First-principles data

Formula & Symmetry & Functional & Remark & Result \\
\hline
hafnium titanium molybdenum carbide (Hf$_{2}$TiMoC$_{4}$) & No. 10 & r2SCAN & - & cell volume (8 atoms) 90.24 Å³ \\
ordered Cd$_{0.75}$Zn$_{0.25}$S$_{0.75}$Te$_{0.25}$ & No. 8 & HSE06 & - & unit cell volume 420.5 Å³; number of atoms in the cell 16 \\
ZrV$_{2}$S$_{4}$Se$_{2}$ & No. 164 & LDA & doubtful & unit cell volume 162.3 Å³; number of atoms in the cell 9; volume per atom 18.03 Å³ \\
calcium holmium zirconium nitride (CaHo$_{2}$ZrN$_{4}$) & No. 42 & r2SCAN & - & unit cell volume (Z = 4) 445.1 Å³; volume per atom 13.91 Å³ \\
scandium rhenium oxide (Sc$_{3}$ReO) & No. 12 & r2SCAN & - & volume of the conventional unit cell (Z = 4) 324.2 Å³; volume per atom 16.21 Å³ \\
rubidium titanium vanadium fluoride (Rb$_{4}$TiVF$_{10}$) & No. 12 & PBEsol & - & unit-cell volume 584.3 Å³; number of formula units Z 2; volume per atom 18.26 Å³ \\
indium telluride (InTe) & No. 225 & PBEsol & - & cell volume V 232.6 Å³; number of atoms in the cell 8; volume per atom 29.08 Å³ \\
potassium molybdenum oxide (KMoO$_{4}$) & No. 88 & PET-OMat-S (machine-learned potential) & - & cell volume (Z = 4) 412.1 Å³; volume per atom 17.17 Å³ \\
intermetallic Co$_{2}$PdPtNi$_{8}$ & No. 12 & HSE06 & doubtful: the cells may be in different spin or electronic states, so their differences needn't come from the stated change & conventional cell volume (Z = 2) 291.3 Å³ \\
Na$_{2}$CN$_{2}$ & No. 12 & r2SCAN & - & volume of the conventional unit cell (Z = 2) 126.8 Å³ \\
Cs$_{2}$PtClF$_{5}$ & No. 107 & r2SCAN & - & unit cell volume 397.1 Å³; number of formula units Z 2 \\
intermetallic TiRuNiAl & No. 216 & PBEsol & - & cell volume V (16 atoms) 209.0 Å³; volume per atom 13.06 Å³ \\
indium gallium antimonide (InGa$_{2}$Sb$_{3}$) & No. 8 & r2SCAN & - & volume of the unit cell (12 atoms) 370.3 Å³ \\
ordered In$_{0.25}$Ga$_{0.75}$Sb$_{0.5}$As$_{0.5}$ & No. 160 & r2SCAN & - & unit-cell volume (hexagonal axes, 24 atoms) 654.0 Å³ \\
BaTl2Se2O8 & R-3m & HSE06 & - & volume of the unit cell (hexagonal axes, Z = 3) 694.3 Å³ \\
SiC & No. 44 & GFN1-xTB (tight binding) & - & cell volume V (Z = 6) 138.1 Å³ \\